We ran PBE on theta-TaN and found that its electronic DOS in a window of about ±0.2 eV centered on the Fermi energy is 0.032 states/eV per atom.

When beta-MoB (space group Cmcm, No. 63) is calculated with PBEsol, the electronic DOS in a window of about ±0.2 eV centered on the Fermi energy is 0.445 states/eV per atom, the average v_F is 5.863 10⁵ m/s, the unscreened plasma energy averaged over polarisation directions is 6.855 eV and the direction-averaged ρλ is 7.063 10⁻¹⁶ Ω m².

We ran PBEsol on lithium magnesium palladium antimonide (LiMgPdSb) (space group F-43m, No. 216) and found that its electronic DOS in a window of about ±0.2 eV centered on the Fermi energy is 0.136 states/eV per atom, its isotropic shear modulus μ (Hill approximation) is 26.89 GPa, its VRH-averaged elastic modulus E is 72.62 GPa, its c11 is 90.24 GPa, its c12 is 76.00 GPa and its c44 is 59.73 GPa.

We ran LDA on titanium tantalum germanide (TiTaGe2) (space group P4/mmm, No. 123) and found that its electronic DOS in a window of about ±0.2 eV centered on the Fermi energy is 0.598 states/eV per atom, its average v_F is 4.030 10⁵ m/s, its unscreened plasma energy averaged over polarisation directions is 4.285 eV, its in-plane Drude plasma frequency is 4.189 eV, its intraband plasma frequency ω_p (E ∥ c) is 4.471 eV and its direction-averaged ρλ is 12.57 10⁻¹⁶ Ω m².

We ran PBE on vanadium tantalum carbide (VTaC2) (space group P-6m2, No. 187) and found that its electronic DOS in a window of about ±0.2 eV centered on the Fermi energy is 0.550 states/eV per atom and its average v_F is 4.589 10⁵ m/s.

We ran LDA on fluorite-type PtGa2 (space group Fm-3m, No. 225) (-1% (110) biaxial strain) and found that its electronic DOS in a window of about ±0.2 eV centered on the Fermi energy is 0.371 states/eV per atom, its average v_F is 10.69 10⁵ m/s and its average in-plane normal stress (+ tensile, − compressive) is -1.414 GPa.

When intermetallic LaZn (space group Pm-3m, No. 221) is calculated with PBEsol, the electronic DOS in a window of about ±0.2 eV centered on the Fermi energy is 0.994 states/eV per atom, the average v_F is 4.447 10⁵ m/s, the isotropic shear modulus μ (Hill approximation) is 27.05 GPa, the VRH-averaged elastic modulus E is 69.41 GPa, the c11 is 73.67 GPa and the c12 is 43.15 GPa.

When CsCl-type LuAu is calculated with PBE+D3(BJ), the electronic DOS in a window of about ±0.2 eV centered on the Fermi energy is 0.482 states/eV per atom, the average v_F is 7.119 10⁵ m/s, the unscreened plasma energy averaged over polarisation directions is 5.863 eV and the direction-averaged ρλ is 11.46 10⁻¹⁶ Ω m².